DFT results

Fe_Sb in rosiaite-type CaSb₂O₆ was studied in r2SCAN with HSE06 band edges (remark: further charges may be stable), where its E_ZPL (hole capture, initial charge -1) equals 2.97 eV, its d_FC (hole capture, initial charge state -1) equals 0.69 eV, its average phonon energy for hole capture in charge state -1 equals 64 meV, its HR factor S, lower limit (h⁺ capture, charge state -1) equals 10.7, its classical barrier ΔE_b for non-radiative hole capture in the -1 charge state equals 1.90 eV and its emission peak energy for radiative hole capture in charge state -1 equals 2.28 eV.

KPaO₂S (P4mm) was studied in r²SCAN, where its Pa–O nearest-neighbor distance equals 2.15 Å, its Pa–S nearest-neighbor distance equals 2.70 Å and its K–O nearest-neighbor distance equals 3.06 Å.

Ag₂CdSnTe₄ (I4̄) (pair: Ag Cd) was studied in a learned potential, in random cells that it relaxed and DFT didn't, where its ordering energy ΔE_ord from a machine-learned interatomic potential, in cells optimised with that potential and not with DFT equals 15 meV atom⁻¹.

InRhF₆ (R3̄) was studied in r²SCAN, where its energy above hull (E_hull) equals 19 meV atom⁻¹, its cohesive energy (E_coh) equals 3.93 eV atom⁻¹ and its volumetric mass density equals 5.27 g/cm3.

Ta₁₂Cr (R3̄m) was studied in r²SCAN, where its E_f equals 0.09 eV atom⁻¹.

Sc6Ge2SeS3 (C2/m) was studied in r²SCAN, where its interband imaginary permittivity ε″ at 0.5 eV equals 16, its interband imaginary permittivity ε″ at 0.75 eV equals 11, its interband imaginary permittivity ε″ at 1 eV equals 8.7, its interband imaginary permittivity ε″ at 1.25 eV equals 9.8, its interband imaginary permittivity ε″ at 1.5 eV equals 10 and its interband imaginary permittivity ε″ at 2 eV equals 12.

Mn2Ir4GaAl (P4/mmm) was studied in TASK, where its magnetic moment equals 1.06 μB per atom.

Within r²SCAN, TaRu5 (Cmmm) is found to have an interband imaginary permittivity ε″ at 3 eV of 30 and an interband imaginary permittivity ε″ at 5 eV of 11.

LaZnGeI (R-3m) (+2.4% biaxial strain in the (0001) plane) was studied in HSE06+D3, where its theoretical smallest direct gap equals 1.234 eV, its E_strain equals 10.02 meV atom⁻¹ and its average in-plane stress (σ_xx + σ_yy)/2 (tensile > 0) equals 2.227 GPa.

PdAuRe₂N₄ (P6̄m2) was studied in r²SCAN, where its volumetric mass density equals 13.30 g/cm3 and its energy relative to competing phases equals -1 meV atom⁻¹.

Ag₂Si₂O₅ (Pbcn) was studied in r²SCAN, where its number of 4d electrons per silver atom in filled states equals 9.9, its mean energy of the filled silver 4d states measured from the valence band edge equals -1.78 eV, its number of 3p electrons per silicon atom in filled states equals 0.9, its mean energy of the filled silicon 3p states measured from the valence band edge equals -5.81 eV, its number of 2p electrons per oxygen atom in filled states equals 5.2 and its mean energy of the filled oxygen 2p states measured from the valence band edge equals -3.98 eV.

N migration by the interstitial mechanism in GeO2 (α-quartz, charge -1) was studied in r²SCAN (remark: this method missed its lab check), where its E_m (3D) equals 1.76 eV.

Within r²SCAN, LaYAgZn (F-43m) is found to have a lanthanum 5d density of states at the Fermi energy per eV per lanthanum atom of 1.03, a lanthanum 4f density of states at the Fermi energy per eV per lanthanum atom of 0.11, an yttrium 4d density of states at the Fermi energy per eV per yttrium atom of 0.79, a silver 4d density of states at the Fermi energy per eV per silver atom of 0.078 and a zinc 3d density of states at the Fermi energy per eV per zinc atom of 0.010.

CsYSiO₄ (P2₁/m) was studied in r²SCAN, where its average electron effective mass equals 0.53 m_e.

Naᵢ in K₅Na₃Mo₄O₁₆ (P1) was studied in r2SCAN with HSE06 band edges (remark: further charges may be stable), where its E_ZPL (hole capture, initial charge 0) equals 4.01 eV, its d_FC (hole capture, initial charge state 0) equals 1.25 eV, its average phonon energy for hole capture in charge state 0 equals 71 meV, its HR factor S, lower limit (h⁺ capture, charge state 0) equals 17.5, its classical barrier ΔE_b for non-radiative hole capture in the 0 charge state equals 1.52 eV and its emission peak energy for radiative hole capture in charge state 0 equals 2.76 eV.

Sr₂AuAl (P2₁/m) was studied in r²SCAN, where its R(450 nm) equals 49 %, its R(550 nm) equals 51 %, its R(633 nm) equals 57 % and its R(650 nm) equals 59 %.

HgZn₅S₅Se (P3m1) was studied in Stillinger-Weber (force field) (remark: without LO-TO splitting), where its top zone-centre optical mode equals 459 cm^-1.

Within r²SCAN, Sc₂NbRu₅Si₂ (P4/mbm) is found to have an absolute value of the nuclear quadrupole coupling constant of niobium of 12.8 MHz, a highest ν_NQR(Nb) of 2.13 MHz, a main component V_zz of the EFG tensor at Si of 0.20 ×10²¹ V/m² and an EFG asymmetry parameter η at the Si site of 0.06.

CaBiO3 (R3) was studied in r²SCAN, where its root-mean-square displacement of calcium along the c axis at 298 K equals 0.086 Å, its rms displacement of Ca perpendicular to c at 298 K equals 0.083 Å, its root-mean-square displacement of bismuth along the c axis at 298 K equals 0.079 Å, its rms displacement of Bi perpendicular to c at 298 K equals 0.071 Å, its root-mean-square displacement of oxygen along the c axis at 298 K equals 0.101 Å and its rms displacement of O perpendicular to c at 298 K equals 0.093 Å.

Within r2SCAN+rVV10, Y₄NiTeSe₂ (P2/m) is found to have a DOS at the Fermi level of 0.59 per eV per atom.

Within r2SCAN+U, W₃Si₂O₁₃ (P31m) (remark: without LO-TO splitting) is found to have a top zone-centre optical mode of 1187 cm^-1.

Hf₄Ir₃Pd (Pm) was studied in r²SCAN (remark: metallic, and in good metals electrons carry most of the heat), where its Pugh's ratio B/G equals 3.80, its longitudinal sound velocity equals 3.89 km/s, its sound velocity v_T (shear mode) equals 1.72 km/s, its average elastic wave velocity v_m equals 1.94 km/s, its Debye temperature equals 220 K and its κ_ph,min equals 0.59 W/mK.

Within HSE, NaCoScCl₆ (P3̄1c) is found to have a maximum absolute local magnetic moment on Co (atomic-sphere integration) of 2.70 Bohr magnetons.

A two-dimensional crystal of Hf₂SnS₅Se was studied in vdW-DF3-opt2, where its conduction band minimum below the vacuum level equals 5.70 eV.